Simulation summary

| Crystal | Symmetry | Functional | Reaction energy for release of solid selenium [eV per Se atom] | Mass fraction released as Se in the first step [%] |
|---|---|---|---|---|
| Tl3VSe4 | I-43m | r²SCAN+rVV10 | 0.59 | 9.4 |